Computed values

DyRu₂Si₂ (No. 139) by r²SCAN -> electrical resistivity along the a axis at 300 K 19 μΩ cm, c-axis resistivity at 300 K 11 μΩ cm
LaRhO3 (Pnma), F on O's site, site 8d at 0.2 0.55 0.7 by r2SCAN with HSE06 band edges (remark: further charges may be stable) -> (+1/0) donor level above the valence band 1.58 eV, (+1/0) donor level below the conduction band 0.56 eV
CeFeGe3 (I4mm) by r²SCAN -> length of lattice vector a 4.261 Å, length of lattice vector c 9.888 Å, mass density 7.654 g/cm³, ⟨d_NN⟩ 2.432 Å, minimum first-shell distance around Fe 2.240 Å, longest Fe–neighbour distance in the first coordination sphere 2.311 Å; vs measured: a = 4.337 Å (BaNiSn3 type)
Rb₃LuP₂S₈ (No. 4) by r2SCAN+rVV10 -> shortest P–S distance 2.01 Å, shortest Lu–S distance 2.70 Å, shortest Rb–S distance 3.25 Å
KLiNp2Se4 (Cmcm) by r2SCAN+rVV10 -> potassium 3p occupation number per atom 6.0, K 3p-band center vs. VBM (occupied states) -14.37 eV, neptunium 6d occupation number per atom 1.9, neptunium 5f occupation number per atom 4.2, Np 5f-band center vs. VBM (occupied states) -0.82 eV, selenium 4p occupation number per atom 4.7
Ba2AuP (Fm-3m) by r2SCAN+rVV10 -> ΔE(VB1–VB2) 0.62 eV
Lu(OH)₂Cl (No. 11) by r2SCAN+rVV10 -> m_h* (DOS) 2.4 mₑ, effective density of states at the valence band edge at 300 K 9.2e+19 cm⁻³, ΔE(VB1–VB2) 0.13 eV
CsGdZnTe₃ (No. 63), at T = 300 K by r2SCAN+rVV10 -> frequency below which phonons contribute 50% of κ_L 33 1/cm, frequency below which phonons contribute 90% of κ_L 83 1/cm
PdTe (No. 225) by r²SCAN -> second-order elastic constant C11 209 GPa, second-order elastic constant C12 49.0 GPa, second-order elastic constant C44 9.3 GPa
Ti₃SnO₇ (No. 11) by r²SCAN -> net spin moment 0.00 μ_B/atom
HfSe3 (P21/m) by HSE06 + SOC -> n_i(600 K) 4.8e+16 cm⁻³, n_i(900 K) 1.2e+18 cm⁻³
Lu₅Ga₃ (No. 193) by r²SCAN -> plasma energy 1.89 eV, root-mean-square Fermi velocity 1.66 ×10⁵ m/s, resistivity–mean free path product (ρλ) 26.8 ×10⁻¹⁶ Ω m², minimum plasma frequency 1.71 eV, maximum Drude plasma frequency 1.97 eV, resistivity scaling figure of merit ρλ for the best axis 26.4 ×10⁻¹⁶ Ω m²